First-principles data

Q: What does r2SCAN with HSE06 band edges give for $\mathrm{V_{Sr}}$ in SrLaGaO$_{4}$ [No. 107] (under the most favorable growth conditions for the defect) (remark: further charges may be stable)?
A: The formation energy at the VBM for charge state +2 is 3.57 eV, the formation energy at the VBM for charge state +1 is 2.66 eV, the formation energy at the VBM for charge state 0 is 3.78 eV, the formation energy at the VBM for charge state -1 is 4.80 eV and the formation energy at the VBM for charge state -2 is 6.20 eV.

Task: estimate the r2SCAN with HSE06 band edges result for $\mathrm{Li_{i}}$ in LiMg$_{4}$Os$_{2}$H$_{13}$ [No. 194] (chemical potential limit: equilibrium with host decomposition phases) (remark: further charges may be stable).
Answer: formation energy at the VBM for charge state +1 -2.73 eV and formation energy at the VBM for charge state 0 1.38 eV

Task: estimate the r2SCAN with HSE06 band edges result for $\mathrm{F_{O}}$ in BiB$_{2}$O$_{4}$F [No. 145] (lattice site 3a (0.15 0.59 0.31), growth environment most favourable for its incorporation) (remark: further charges may be stable).
Answer: formation energy at the VBM for charge state +1 -2.82 eV, formation energy at the VBM for charge state 0 1.90 eV and formation energy at the VBM for charge state -1 5.76 eV

Q: What does r2SCAN+rVV10 with HSE06 band edges give for Al on Be's site in ZnBeTe2 [Pmn21] (in the growth that favours it most)?
A: The formation energy at the VBM for charge state +1 is -0.68 eV and the formation energy at the VBM for charge state -1 is 3.75 eV.

Q: What does r2SCAN with HSE06 band edges give for $\mathrm{S_{O}}$ in cubic Sc$_{2}$O$_{3}$ [No. 206] (under the most favorable growth conditions for the defect) (remark: further charges may be stable)?
A: The formation energy at the VBM for charge state +4 is -4.39 eV, the formation energy at the VBM for charge state +2 is -1.49 eV and the formation energy at the VBM for charge state 0 is 2.30 eV.

Q: What does r2SCAN with HSE06 band edges give for holmium at the copper position in chalcopyrite CuBS2 (growth conditions giving the lowest defect formation energy) (remark: further charges may be stable)?
A: The formation energy at the VBM for charge state +2 is 2.20 eV, the formation energy at the VBM for charge state +1 is 4.06 eV and the formation energy at the VBM for charge state 0 is 5.85 eV.

Task: estimate the r2SCAN with HSE06 band edges result for Ni vacancy in 2H-BaNiO3 [P63/mmc] (in the growth that favours it most).
Answer: formation energy at the VBM for charge state +1 3.52 eV, formation energy at the VBM for charge state 0 4.75 eV, formation energy at the VBM for charge state -1 6.28 eV and formation energy at the VBM for charge state -4 12.06 eV

Task: estimate the r2SCAN with HSE06 band edges result for $\mathrm{Br_{Se}}$ in Na$_{2}$Se$_{3}$ [No. 62] (4c position, (x, y, z) = (0.02, 0.25, 0.65), growth chemical potentials minimizing the defect's E$_{form}$) (remark: further charges may be stable).
Answer: formation energy at the VBM for charge state +1 0.70 eV, formation energy at the VBM for charge state 0 1.18 eV and formation energy at the VBM for charge state -1 1.59 eV

Task: estimate the r2SCAN with HSE06 band edges result for $\mathrm{N_{O}}$ in orthorhombic perovskite LaScO$_{3}$ (Wyckoff position 8d at (0.2, 0.55, 0.7), chemical potential limit that minimizes the defect formation energy).
Answer: formation energy at the VBM for charge state +3 -1.60 eV, formation energy at the VBM for charge state +2 -0.61 eV, formation energy at the VBM for charge state 0 2.05 eV and formation energy at the VBM for charge state -1 4.16 eV

Task: estimate the r2SCAN with HSE06 band edges result for $\mathrm{Zn_{Ge}}$ in beta-NaFeO2-type ZnGeN$_{2}$ (chemical potential limit: equilibrium with host decomposition phases).
Answer: formation energy at the VBM for charge state -1 4.85 eV and formation energy at the VBM for charge state -2 6.57 eV

Q: What does r2SCAN with HSE06 band edges give for $\mathrm{V_{Li}}$ in Li$_{2}$HfF$_{6}$ [No. 162] (under the most favorable growth conditions for the defect)?
A: The formation energy at the VBM for charge state +1 is 2.06 eV, the formation energy at the VBM for charge state 0 is 2.73 eV and the formation energy at the VBM for charge state -1 is 4.08 eV.

Task: estimate the r2SCAN+rVV10 with HSE06 band edges result for $\mathrm{Be_{Al}}$ in Mg$_{2}$Al$_{2}$Se$_{5}$ [No. 164] (under the most favorable growth conditions for the defect) (remark: further charges may be stable).
Answer: formation energy at the VBM for charge state +1 1.28 eV, formation energy at the VBM for charge state 0 0.36 eV and formation energy at the VBM for charge state -1 0.93 eV

Q: What does r2SCAN with HSE06 band edges give for $\mathrm{H_{i}}$ in Y$_{3}$AlO$_{6}$ [No. 36] (under the most favorable growth conditions for the defect)?
A: The formation energy at the VBM for charge state +1 is -1.66 eV and the formation energy at the VBM for charge state -1 is 5.27 eV.

Task: estimate the r2SCAN with HSE06 band edges result for $\mathrm{Sn_{Cd}}$ in Cd$_{2}$SnSiP$_{4}$ [No. 82] (lattice site 2a (0 0 0), growth environment most favourable for its incorporation).
Answer: formation energy at the VBM for charge state +2 -1.13 eV, formation energy at the VBM for charge state 0 1.67 eV, formation energy at the VBM for charge state -1 3.80 eV, formation energy at the VBM for charge state -2 5.65 eV and formation energy at the VBM for charge state -3 8.36 eV

Q: What does r2SCAN+rVV10 with HSE06 band edges give for $\mathrm{Cs_{Na}}$ in elpasolite Cs$_{2}$NaErCl$_{6}$ (under the most favorable growth conditions for the defect) (remark: further charges may be stable)?
A: The formation energy at the VBM for charge state +2 is 0.13 eV, the formation energy at the VBM for charge state +1 is -0.24 eV and the formation energy at the VBM for charge state 0 is 1.54 eV.

Q: What does r2SCAN with HSE06 band edges give for $\mathrm{V_{S}}$ in rock-salt CaS [No. 225] (under the most favorable growth conditions for the defect) (remark: further charges may be stable)?
A: The formation energy at the VBM for charge state +2 is -3.91 eV, the formation energy at the VBM for charge state +1 is -2.33 eV and the formation energy at the VBM for charge state 0 is 0.46 eV.